Formula; Space group; Theory; Result
Re2S3Se; P3m1; rev-vdW-DF2; "unit cell volume 108.2 Å³; number of formula units Z 1"
Ru6Ge2Si; P-6; PBEsol; "unit cell volume 124.5 Å³; number of formula units Z 1"
ZrHfMn; Imma; SevenNet-0 (machine-learned potential); "unit cell volume 221.5 Å³; number of atoms in the cell 12"
Zn3Cu2IrZr3; P-62m; r2SCAN+rVV10; "unit cell volume 144.3 Å³; number of atoms in the cell 9"
Co2LaBP; I4mm; r2SCAN; "unit cell volume (Z = 2) 144.8 Å³; volume per atom 14.48 Å³"
Al2Si5O13; C2; r2SCAN+D4; "unit cell volume (40 atoms) 522.0 Å³; volume per atom 13.05 Å³"
Bi2Al3SbO6; C2/m; HSE06; "unit cell volume 319.1 Å³; number of formula units Z 2; volume per atom 13.29 Å³"
Hf2Sc3N4; C2/m; r2SCAN; unit cell volume (Z = 2) 232.5 Å³
SnNiRhLaAs; P4/nmm; PBEsol; "unit cell volume (Z = 2) 188.5 Å³; volume per atom 18.85 Å³"
Zn2Sc2O5; R3m; HSE06; "unit cell volume (hexagonal axes) 330.2 Å³; number of atoms in the cell 27; volume per atom 12.23 Å³"
ordered Ge0.25Si0.75O2; C2/m; PBE; unit cell volume (24 atoms) 202.7 Å³
SnMgO2; P42mc; r2SCAN+D3(BJ)-ATM; "unit cell volume 271.6 Å³; number of atoms in the cell 16"
LiCsSO; P3m1; PET-OMAD-S (machine-learned potential); unit cell volume (8 atoms) 195.3 Å³
V5Si2P; I4/mcm; r2SCAN; unit cell volume (32 atoms) 408.0 Å³
TiGeSb; Pnma; r2SCAN; "unit cell volume 227.8 Å³; number of formula units Z 4"
carborundum (SiC); R-3m; LDA; "unit cell volume (hexagonal axes) 256.8 Å³; number of formula units Z 12; volume per atom 10.70 Å³"
Te6O11Cl2; Cmcm; r2SCAN+rVV10; "unit cell volume 1218 Å³; number of atoms in the cell 76; volume per atom 16.03 Å³"
BiSnMg8Ba4As6; I-42m; r2SCAN; unit cell volume (40 atoms) 1063 Å³
B11 AgTi; -; PBEsol; "unit cell volume (Z = 2) 66.40 Å³; volume per atom 16.60 Å³"
cobalt monogermanide (CoGe); P63/mmc; MACE-MPA-0 (machine-learned potential); unit cell volume (4 atoms) 66.99 Å³
BiLa2Te; I41/amd; PBEsol; "unit cell volume (Z = 4) 543.2 Å³; volume per atom 33.95 Å³"
Al3Zn2Sc; P6/mmm; PBEsol; "unit cell volume 101.8 Å³; number of atoms in the cell 6"
ordered Cd0.75Zn0.25S0.75Te0.25; R3m; r2SCAN; unit cell volume (hexagonal axes, 24 atoms) 624.5 Å³
ScKPo2; P63/mmc; SCAN+rVV10; "unit cell volume 274.9 Å³; number of formula units Z 2"